First-principles data

Within PBEsol, CdZn3S2Te2 in R3m, rhombohedral is found to have a unit cell volume (hexagonal axes) of 593.8 Å³ and a number of atoms in the cell of 24.
Within PBEsol, zinc-blende AlP in F-43m, cubic is found to have a unit cell volume of 163.8 Å³, a number of atoms in the cell of 8 and a volume per atom of 20.47 Å³.
Within r2SCAN, TiMo3CN3 in Pm-3m, cubic is found to have a unit cell volume of 80.05 Å³ and a number of atoms in the cell of 8.
CuNiCo4S8 in F-43m, cubic was studied in LDA, where its unit cell volume (56 atoms) equals 776.9 Å³.
V6RuGa in Pm-3, cubic was studied in r2SCAN, where its unit cell volume equals 106.6 Å³ and its number of atoms in the cell equals 8.
Within PBEsol+D3, half-Heusler LiZnAs is found to have a unit cell volume of 197.6 Å³ and a number of atoms in the cell of 12.
PdAuSn2 in P-3m1 was studied in r2SCAN, where its unit cell volume (Z = 1) equals 85.21 Å³ and its volume per atom equals 21.30 Å³.
PbGe7SeTe7 in Cm, monoclinic was studied in SevenNet-0 (machine-learned potential), where its unit cell volume equals 927.3 Å³ and its number of formula units Z equals 2.